Computed values

WO2Cl2 in Pmc21, holes by HSE06 + SOC -> Seebeck coefficient S at T = 300 K and doping concentration 1e+18 cm⁻³ 705 uV/K, Seebeck coefficient S at T = 300 K and doping concentration 1e+19 cm⁻³ 507 uV/K, Seebeck coefficient S at T = 300 K and doping concentration 1e+20 cm⁻³ 315 uV/K, Seebeck coefficient S at T = 300 K and doping concentration 1e+21 cm⁻³ 152 uV/K